DFT-r2SCAN run on orthorhombic CuAlHfS4 (Imma, no. 74) finished: splitting of the top two valence bands = 0.00 eV
DFT-PBEsol run on monoclinic Bi3SbO2Se4 (Cm, no. 8) (remark: doubtful) finished: average ε_∞ = 15.22, polarization-averaged long-wavelength refractive index = 3.901
DFT-r2SCAN run on amorphous germanium-silicon-selenium-sulfur (27 at.% Ge, 31 at.% Si, 20 at.% Se and 22 at.% S) (remark: a learned potential made the glass) finished: static dielectric constant ε_0 = 11.128
r²SCAN+rVV10 run on triclinic C11H11CaNO7 (P-1, no. 2) finished: convex hull distance ΔE_hull = 165 meV atom⁻¹, cohesive energy per atom = 5.13 eV per atom, mass per unit volume = 1.71 g cm⁻³
DFT-HSE06 run on ferroelectric orthorhombic zirconia, Al replacing Zr finished: (+1/-1) level relative to the valence band maximum = 1.37 eV, (+1/-1) level's depth below the conduction band minimum = 4.14 eV
r²SCAN+rVV10 with HSE06 band edges run on tetragonal ordered Mg0.5Cd0.5Te (P-4m2, no. 115), H interstitial defect, defect formation energy minimized over growth conditions finished: formation energy in the +1 charge state with the Fermi level at the valence band maximum = 0.97 eV, formation energy in the -1 charge state with the Fermi level at the valence band maximum = 3.30 eV
r²SCAN+rVV10 run on Fm-3m NdSe(100) on Cmcm BaZnOS(010) (remark: this method failed a lab check: work of separation) finished: work of separation = 0.56 J/m²
DFT-r2SCAN run on tetragonal MgIn12Sn3 (P4/mmm, no. 123) finished: cell volume per atom = 26.1 Å³ per atom
DFT-r2SCAN run on GdSb3O9 (P21/m) finished: effective mass of electrons at an angle of 2° to the normal of the ab plane = 0.38 m_0, electron mass 2° off the a-axis = 0.44 m_0, effective mass of electrons along the crystallographic b axis = 0.45 m_0
r²SCAN+U run on monoclinic Ca2MnO3(PO4) (Cm, no. 8) finished: convex hull distance ΔE_hull = 141 meV atom⁻¹, mass per unit volume = 3.08 g cm⁻³
DFT-r2SCAN run on tetragonal Sc3MgCo2 (P4/mmm, no. 123) finished: abs(C_Q) for Co = 5.69 MHz, Co NQR frequency ν_NQR (highest line) = 1.22 MHz
DFT-r2SCAN run on monoclinic Li2MnPuSe4 (P2/m, no. 10) finished: calculated energy gap = 0.00 eV
r²SCAN with HSE06 band edges run on triclinic Rb2In2(Te4O10)(TeO3)2 (P-1, no. 2), N replacing O, Wyckoff position 2i (0.23, 0.57, 0.73), at the chemical potential limit that most favours the defect finished: formation energy in the +3 charge state with the Fermi level at the valence band maximum = 0.81 eV, formation energy in the +2 charge state with the Fermi level at the valence band maximum = 1.46 eV, formation energy in the 0 charge state with the Fermi level at the valence band maximum = 3.90 eV, formation energy in the -1 charge state with the Fermi level at the valence band maximum = 5.30 eV
G0W0+BSE run on rhombohedral zinc cyanamide (R-3m, no. 166) finished: refractive index at 589 nm including excitonic effects = 2.155
DFT-r2SCAN run on LaPd2GeSi (I4mm) finished: interband contribution to ε_2 at 3 eV = 7.4, interband contribution to ε_2 at 5 eV = 8.4
DFT-r2SCAN run on orthorhombic PbHfS3 (Pnma, no. 62) finished: hole effective mass along the a axis = 0.86 m_0, effective hole mass parallel to b = 0.88 m_0, effective mass of holes in the c direction = 2.5 m_0
DFT-r2SCAN run on Rh2MnAl (Fm-3m) finished: Rh 4d orbital occupancy per atom = 8.5, normalized first moment of the occupied Rh 4d projected density of states about E_F = -2.82 eV, Mn 3d orbital occupancy per atom = 5.5, normalized first moment of the occupied Mn 3d projected density of states about E_F = -2.91 eV, Al 3p orbital occupancy per atom = 2.2, normalized first moment of the occupied Al 3p projected density of states about E_F = -3.80 eV
OFR2 run on Ti3TaCo4Al4 (Pmm2), +1% biaxial strain in the (001) plane finished: near-Fermi-level density of states (DOS, window half-width ≈ 0.4 eV) = 1.010 states/eV per atom
DFT-HSE06 run on monoclinic Sc2WO6 (C2/c, no. 15) finished: calculated energy gap = 3.97 eV
DFT-r2SCAN run on monoclinic silver phosphate (C2/c, no. 15) finished: principal EFG component V_zz at the P site = -0.32 ×10²¹ V/m², η of the EFG at P = 0.67
BEEF-vdW run on OsIn3 (P42/mnm) finished: θ_D^el = 268.7 K
optB88-vdW run on AuIn2 (Fm-3m), Hf substituting for In, 6.25% Hf finished: near-Fermi-level density of states (DOS, window half-width ≈ 0.4 eV) = 0.391 states/eV per atom
r²SCAN shifted to the HSE06 gap run on orthorhombic zinc hydroxyfluoride (Pnma, no. 62) finished: direct absorption edge (α = 1 μm⁻¹) = 5.25 eV, calculated absorption onset energy minus bandgap = 0.43 eV, direct absorption edge (α = 10 μm⁻¹) = 7.23 eV, direct-transition absorption coefficient α(589 nm) = 0.00 per μm, photovoltaic efficiency limit of a 0.5 μm film from direct optical transitions = 0.0 %
r²SCAN with HSE06 band edges run on Al2Ge2O7 (C2/c), interstitial O finished: no-phonon line energy for hole trapping by the defect in charge state -2 = 2.85 eV, reorganisation energy λ for hole capture by a centre of charge -2 = 1.24 eV, PL band maximum ħω_max for radiative capture of a VBM hole in charge state -2 = 1.61 eV